Computed values

[SevenNet-0 (machine-learned potential)] Au2NiAg3In2 [C222]: unit cell volume (16 atoms) = 288.5 Å³
[LAK] LaTaNi2Ge2 [P-3m1]: unit-cell volume (Z = 1) = 110.2 Å³, volume per atom = 18.37 Å³
[rev-vdW-DF2] WAsI [P-6m2]: unit-cell volume = 129.2 Å³, number of atoms in the cell = 6, volume per atom = 21.53 Å³
[r²SCAN] Pb3CdSTe3 [Amm2]: volume of the unit cell = 531.1 Å³, number of atoms in the cell = 16, volume per atom = 33.19 Å³
[r²SCAN] BeCdGeO4 [I-4]: conventional cell volume = 168.0 Å³, number of formula units Z = 2
[GGA-PBEsol] Ga5AlP6 [C222]: volume of the unit cell (24 atoms) = 484.2 Å³
[r2SCAN+rVV10] Li2Ba2AgAsTe2 [P3m1]: unit cell volume (Z = 1) = 235.0 Å³
[GGA-PBE] ZrReSi [P-62m]: volume of the conventional unit cell = 145.6 Å³, number of formula units Z = 3, volume per atom = 16.18 Å³
[GGA-PBE] Zn3SSeTe [P3m1]: unit cell volume (6 atoms) = 145.1 Å³
[HSE12s+SOC] Zr2NiAs4 [P-4m2]: unit cell volume = 123.2 Å³, number of formula units Z = 1, volume per atom = 17.60 Å³
[r²SCAN] Ba3SiSe [Imma]: unit cell volume = 871.7 Å³, number of formula units Z = 4, volume per atom = 43.58 Å³
[GGA-PBEsol] VTaRh6 [P4/mmm]: volume of the unit cell (Z = 1) = 110.0 Å³
[r²SCAN] SrIrAs [P213]: volume of the conventional unit cell (Z = 4) = 279.8 Å³
[PET-MAD-S 1.6+D3(BJ) (machine-learned potential)] NaCuSe [P4/nmm]: cell volume V (Z = 2) = 107.7 Å³
[HISS] LuTa2Ru3 [P4/mmm]: volume of the conventional unit cell = 97.92 Å³, number of formula units Z = 1
[r²SCAN] AcCoC2 [Amm2]: unit cell volume (Z = 2) = 117.1 Å³